Computed values

Q: What does r2SCAN give for tetragonal HfTiNbPd (P4mm)?
A: The bare plasma frequency ωpl is 5.00 eV, the vF,rms is 4.63 ×10⁵ m/s, the interconnect figure of merit ρλ is 9.54 ×10⁻¹⁶ Ω m², the minimum unscreened plasma frequency is 3.88 eV, the largest principal plasma frequency is 5.47 eV and the ρλ product along the best axis is 7.97 ×10⁻¹⁶ Ω m².

Task: estimate the r²SCAN+rVV10 result for orthorhombic KSrPS₄ (Pnma) (remark: without LO-TO splitting).
Answer: ω_max(Γ) 587 cm-1

Q: What does r²SCAN+rVV10 give for orthorhombic Mg₂RhBi₅ (Cmcm)?
A: The Fermi-level DOS including spin-orbit effects is 0.47 per eV per atom.

Task: estimate the r2SCAN result for orthorhombic TaNbPt₂ (Cmmm).
Answer: partial DOS of Ta 5d states at EF per eV and Ta atom 0.60, partial DOS of Nb 4d states at EF per eV and Nb atom 0.74 and partial DOS of Pt 5d states at EF per eV and Pt atom 0.31

Q: What does r2SCAN give for the (210) surface of TaNiP (Pnma) (ending in P over Ta)?
A: The E_vac − EF is 4.43 eV.

Task: estimate the r²SCAN+rVV10 shifted to the HSE06 gap result for C12H12Cl4N2O2Pu (P-1).
Answer: calculated absorption onset relative to the band gap 0.50 eV, photon energy hν at the 10 per micron onset of direct absorption 3.47 eV, direct contribution to the absorption coefficient at 589 nm 0.00 per μm and ideal solar cell efficiency for a 0.5 μm thick absorber with direct absorption only 5.3 %

Task: estimate the HSE06 result for a configurationally random alloy of LaTi₀.₇₅Rh₀.₂₅O₃ (Pnma).
Answer: calculated band gap 1.59 eV

Task: estimate the r2SCAN result for hexagonal Nb₄GaC₂Sb (P6̄m2).
Answer: Fermi-level DOS including spin-orbit effects 0.34 per eV per atom